When the neutral point defect Va$_{S}$ (next to 3 Cd and 1 Zn) in trigonal Zn$_3$CdS$_3$Se (P3m1) (32-atom cell, from the pure elements) is calculated with HSE (remark: doubtful: it includes the strain energy of another functional's geometry), the defect formation energy is 2.34 eV. When a neutral As-on-In antisite in InAlAsSb (P3m1) (36-atom cell, from the pure elements) is calculated with AM05 (remark: doubtful: it includes the strain energy of another functional's geometry), the defect formation energy is 1.42 eV. We ran r²SCAN+rVV10 on a neutral Cd vacancy in CdTe (P6422) (Cd-rich) and found that its defect formation energy is 2.09 eV. When the neutral point defect Va$_{S}$ in NiAs-type titanium(II) sulfide (S-rich) is calculated with r²SCAN, the defect formation energy is 4.45 eV.